Simulation summary

At the r²SCAN level, barium lead telluride (BaPb4Te5) in Immm, orthorhombic shows an E_f of -0.81 eV/atom.

At the r²SCAN level, Ti4PSb3 in Cmmm, orthorhombic shows an E_f of -0.65 eV/atom.

According to PBEsol, tantalum hafnium aluminum boride (TaHf2AlB8) in P6/mmm, hexagonal has an E_f of -0.71 eV/atom.

According to r2SCAN+rVV10, AuCs4ICl2 in I4/mmm, tetragonal has an E_f of -1.61 eV/atom.

According to r²SCAN, intermetallic Fe7Al in Fm-3m, cubic has an E_f of -0.02 eV/atom.

At the r2SCAN+U level, cesium manganese oxide (Cs2MnO2) in Ibam, orthorhombic shows an E_f of -1.55 eV/atom.

At the PBEsol level, barium zinc oxide (Ba2ZnO3) in Immm, orthorhombic shows an E_f of -1.96 eV/atom.

At the MACE-MPA-0 (machine-learned potential) level, intermetallic MgY2Rh in P4/mmm, tetragonal shows an E_f of -0.49 eV/atom.

At the SCAN+rVV10 level, cadmium mercury beryllium telluride (Cd2HgBeTe4) in Cm, monoclinic (remark: doubtful: it includes the strain energy of another functional's geometry) shows an E_f of -0.32 eV/atom.

At the HSE06 level, scandium tin antimonide (Sc2SnSb) in R-3m, rhombohedral shows an E_f of -0.80 eV/atom.

At the r2SCAN+U level, Eu2Co3O8 in C2/m shows an E_f of -1.91 eV/atom.

At the r2SCAN+rVV10 level, strontium phosphide (Sr3P2) in Ia-3, cubic shows an E_f of -1.24 eV/atom. As measured, Sr3P2 (phase not stated) has a formation enthalpy of -160.03 kcal/mol (298 K).

At the r²SCAN level, intermetallic NbPd9In2 in P4/mmm, tetragonal shows an E_f of -0.51 eV/atom.

At the r²SCAN level, MnZn4OS4 in Cm, monoclinic shows an E_f of -1.08 eV/atom.

At the r²SCAN level, LiBa2Pb6 in Fm-3m shows an E_f of -0.50 eV/atom.

At the r²SCAN level, sodium lead manganese hydride (NaPbMnH6) in F-43m, cubic shows an E_f of 0.05 eV/atom.

According to r²SCAN, Y3CBiN in P-3m1, trigonal has an E_f of -1.06 eV/atom.

According to r²SCAN, RbSO2F in P2_1/m, monoclinic has an E_f of -1.92 eV/atom.

According to HSE06, dolomite-type BaSnB2O6 has an E_f of -2.48 eV/atom.

According to r²SCAN, Y5In2As in I4/mcm has an E_f of -0.67 eV/atom.

According to r2SCAN+rVV10, SnNa2SiS4 in Pmn2_1, orthorhombic has an E_f of -0.98 eV/atom.

At the r2SCAN+rVV10 level, FeBa2O2F2 in I4/mmm, tetragonal shows an E_f of -3.00 eV/atom.

At the r2SCAN+rVV10 level, VAl23Te14S22 in P1, triclinic shows an E_f of -0.96 eV/atom.

According to r²SCAN, Ta4NiGa in P4/nbm has an E_f of -0.27 eV/atom.

At the r²SCAN level, intermetallic Er4Pt3Ga in Pmm2, orthorhombic shows an E_f of -1.25 eV/atom.

According to HSE06, CaRhAlSi2 in I-4m2 has an E_f of -0.75 eV/atom.

At the PBEsol level, K2MgBr2Cl2 in I4/mmm shows an E_f of -1.89 eV/atom.

At the r²SCAN level, Ti5Se3S in Cm, monoclinic shows an E_f of -1.24 eV/atom.

According to PBEsol, intermetallic Ta2NbAl5 in I4/mmm, tetragonal has an E_f of -0.29 eV/atom.

According to r²SCAN, dreyerite (VBiO4) has an E_f of -2.12 eV/atom.

At the r2SCAN+rVV10 level, CaHAsO4·2H2O in Cc, monoclinic shows an E_f of -1.60 eV/atom.

According to LDA, MgLi2SiSe4 in I-4, tetragonal has an E_f of -0.97 eV/atom.